Computed values

Rh3Zn5 [Pnma] was studied in PET-MAD, harmonic, at constant volume, on a structure that the potential relaxed and DFT didn't, where its harmonic heat capacity at 298 K by a learned potential equals 188.8 J/(mol K).
Within a learned potential, harmonic, at constant volume, on a structure that the potential relaxed and DFT didn't, intermetallic Tc₃Al [P6₃/mmc] is found to have a harmonic heat capacity at 298 K by a learned potential of 92.8 J/(mol K).
RbYTe₄ (rubidium yttrium telluride) [P4/nbm] (element: Rb) was studied in a learned potential, harmonic, at constant volume, on a structure that the potential relaxed and DFT didn't, where its harmonic heat capacity at 298 K by a learned potential equals 146.4 J/(mol K).
intermetallic Cs₆Cu₇Cd₈Bi₃₁ [R3] (element: Cs) was studied in a learned potential, harmonic, at constant volume, on a structure that the potential relaxed and DFT didn't, where its harmonic heat capacity at 298 K by a learned potential equals 1279 J/(mol K).
Within a learned potential, harmonic, at constant volume, on a structure that the potential relaxed and DFT didn't, Y₂ZrH₈ (yttrium zirconium hydride) [R3̄m] is found to have a harmonic heat capacity at 298 K by a learned potential of 111 J/(mol K).
Within PET-MAD, harmonic, at constant volume, on a structure that the potential relaxed and DFT didn't, Na₂AgI₄ (sodium silver iodide) [Cm] is found to have a harmonic heat capacity at 298 K by a learned potential of 171.5 J/(mol K).
cadmium iodate (Cd(IO3)2) [P2₁] was studied in a learned potential, harmonic, at constant volume, on a structure that the potential relaxed and DFT didn't, where its harmonic heat capacity at 298 K by a learned potential equals 173.7 J/(mol K).
Within a learned potential, harmonic, at constant volume, on a structure that the potential relaxed and DFT didn't, intermetallic LiZr₂RhIn₂ [P4/mmm] is found to have a harmonic heat capacity at 298 K by a learned potential of 140.4 J/(mol K).
Within a learned potential, harmonic, at constant volume, on a structure that the potential relaxed and DFT didn't, Na2Mg5Cu4 [I4/mmm] (element: Na) is found to have a harmonic heat capacity at 298 K by a learned potential of 260 J/(mol K).
NiBeAs [F-43m] (element: Be) was studied in a learned potential, harmonic, at constant volume, on a structure that the potential relaxed and DFT didn't, where its harmonic heat capacity at 298 K by a learned potential equals 66.3 J/(mol K).
intermetallic Os₂Au₃Al₃ [P4/mmm] was studied in a learned potential, harmonic, at constant volume, on a structure that the potential relaxed and DFT didn't, where its harmonic heat capacity at 298 K by a learned potential equals 184.0 J/(mol K).
Within a learned potential, harmonic, at constant volume, on a structure that the potential relaxed and DFT didn't, CsCdP (cesium cadmium phosphide) [P4/nmm] is found to have a harmonic heat capacity at 298 K by a learned potential of 72.0 J/(mol K).
Rb₆V₁₁O₂₈ (rubidium vanadium oxide) [P1] was studied in a learned potential, harmonic, at constant volume, on a structure that the potential relaxed and DFT didn't, where its harmonic heat capacity at 298 K by a learned potential equals 846 J/(mol K).
Within a learned potential, harmonic, at constant volume, on a structure that the potential relaxed and DFT didn't, K₂FeO₃ (potassium iron oxide) [P2₁/c] (element: K) is found to have a harmonic heat capacity at 298 K by a learned potential of 123.6 J/(mol K).
Ta₂Ni₂H₃ (tantalum nickel hydride) [Cm] (element: H) was studied in a learned potential, harmonic, at constant volume, on a structure that the potential relaxed and DFT didn't, where its harmonic heat capacity at 298 K by a learned potential equals 100.8 J/(mol K).
Within a learned potential, harmonic, at constant volume, on a structure that the potential relaxed and DFT didn't, Zr₅Sb₃Se [P6₃/mcm] is found to have a harmonic heat capacity at 298 K by a learned potential of 214.2 J/(mol K).
Within a learned potential, harmonic, at constant volume, on a structure that the potential relaxed and DFT didn't, CaMgGe [Pnma] (element: Ge) is found to have a harmonic heat capacity at 298 K by a learned potential of 70.2 J/(mol K).
Within a learned potential, harmonic, at constant volume, on a structure that the potential relaxed and DFT didn't, Zr(SCN)₂S [P1̄] is found to have a harmonic heat capacity at 298 K by a learned potential of 148.8 J/(mol K).
Within a learned potential, harmonic, at constant volume, on a structure that the potential relaxed and DFT didn't, Ca2TaO6H3 [P63cm] is found to have a harmonic heat capacity at 298 K by a learned potential of 188 J/(mol K).
Within a learned potential, harmonic, at constant volume, on a structure that the potential relaxed and DFT didn't, TlCuBe₂Te₄ (thallium copper beryllium telluride) [I4̄] is found to have a harmonic heat capacity at 298 K by a learned potential of 180.0 J/(mol K).
CaGeP₂S₆ [P2₁] was studied in a learned potential, harmonic, at constant volume, on a structure that the potential relaxed and DFT didn't, where its harmonic heat capacity at 298 K by a learned potential equals 213 J/(mol K).
Within a learned potential, harmonic, at constant volume, on a structure that the potential relaxed and DFT didn't, BeB₂C₂ [Cc] is found to have a harmonic heat capacity at 298 K by a learned potential of 55.0 J/(mol K).
Within PET-MAD, harmonic, at constant volume, on a structure that the potential relaxed and DFT didn't, TlAg₃O₃ (thallium silver oxide) [P2/c] is found to have a harmonic heat capacity at 298 K by a learned potential of 154.7 J/(mol K).
Within a learned potential, harmonic, at constant volume, on a structure that the potential relaxed and DFT didn't, thallium arsenic selenide (Tl3AsSe3) [R3m] is found to have a harmonic heat capacity at 298 K by a learned potential of 170.1 J/(mol K). Measurements on Tl3AsSe3 (R3m) find a heat capacity of 176 J/(mol K) (hexagonal, single crystal).
BaMg₂P₂ (barium magnesium phosphide) [I4/mmm] (element: Ba) was studied in a learned potential, harmonic, at constant volume, on a structure that the potential relaxed and DFT didn't, where its harmonic heat capacity at 298 K by a learned potential equals 112.5 J/(mol K).
intermetallic YNiGa₄ [Cmcm] (element: Ni) was studied in a learned potential, harmonic, at constant volume, on a structure that the potential relaxed and DFT didn't, where its harmonic heat capacity at 298 K by a learned potential equals 142.2 J/(mol K).
Re₃SnAs₂P₄ [I4/mmm] (element: Sn) was studied in a learned potential, harmonic, at constant volume, on a structure that the potential relaxed and DFT didn't, where its harmonic heat capacity at 298 K by a learned potential equals 221 J/(mol K).
Within a learned potential, harmonic, at constant volume, on a structure that the potential relaxed and DFT didn't, two-layer pseudowollastonite (calcium metasilicate) (CaSiO3) is found to have a harmonic heat capacity at 298 K by a learned potential of 85.0 J/(mol K). Experimentally, it has a heat capacity of 85.2 J/(mol K) (α, 298 K).
Within a learned potential, harmonic, at constant volume, on a structure that the potential relaxed and DFT didn't, CsHg2I5 [R3] (element: Cs) is found to have a harmonic heat capacity at 298 K by a learned potential of 196.8 J/(mol K).
LiBH4 [Cc] was studied in a learned potential, harmonic, at constant volume, on a structure that the potential relaxed and DFT didn't, where its harmonic heat capacity at 298 K by a learned potential equals 67.8 J/(mol K). In experiments on LiBH4 (Pnma), the heat capacity is 82.6 J/(mol K) (298 K).
CsOH·2H₂O [P4mm] was studied in a learned potential, harmonic, at constant volume, on a structure that the potential relaxed and DFT didn't, where its harmonic heat capacity at 298 K by a learned potential equals 118.8 J/(mol K).
RbCdVSe4 [I-4] (element: Rb) was studied in a learned potential, harmonic, at constant volume, on a structure that the potential relaxed and DFT didn't, where its harmonic heat capacity at 298 K by a learned potential equals 165.2 J/(mol K).